r2SCAN+rVV10 run on Cd4(SH)S3Br in P21/m finished: ρ_calc = 4.45 g/cm³, energy above the convex hull of competing phases = 20 meV/atom, cohesion energy = 2.85 eV per atom
DFT-r2SCAN run on SrCeAlS4 in P21/m finished: formation energy relative to the convex hull = 31 meV/atom, cohesion energy = 5.06 eV per atom, ρ_calc = 3.71 g/cm³
r2SCAN+rVV10 run on TiTe₃ in P2₁/m finished: g(E_F) = 0.34 per eV per atom
r2SCAN with spin–orbit coupling run on AlBiAsO₆ in P-31c (remark: The undoped crystal's own electrons and holes change the coefficient by 10 μV/K or more up to 10²¹ per cm³ at 300 K, up to 10²¹ at 600 K and up to 10²¹ at 900 K, and the second set's often at heavier doping and lower temperature too. Those values hang on the overlap, and on giving electrons and holes the same relaxation time. r2SCAN can close a real gap. HSE06 gives these bands no gap) finished: intrinsic Seebeck coefficient at 300 K with DOS scattering = 4 uV/K, intrinsic Seebeck coefficient at 600 K with DOS scattering = 12 uV/K, intrinsic Seebeck coefficient at 900 K with DOS scattering = 27 uV/K
r2SCAN+rVV10 run on SnSr₂BaO (100) surface in P4/mmm, BaSrO termination above SrSn finished: work function = 2.78 eV
r2SCAN+rVV10 run on CaKSb in P4/nmm finished: E_form = -0.97 eV per atom
DFT-r2SCAN run on GaGdRb₂Si₄O₁₂ in C2/c finished: formation energy relative to the convex hull = 0.0 meV/atom, cohesion energy = 6.00 eV per atom, ρ_calc = 3.78 g/cm³
DFT-r2SCAN run on Zr₅Ge₂Bi₂ in Cmce finished: mean Bader effective charge Q_B of Zr = 1.25 e, mean Bader effective charge Q_B of Ge = -1.69 e, mean Bader effective charge Q_B of Bi = -1.43 e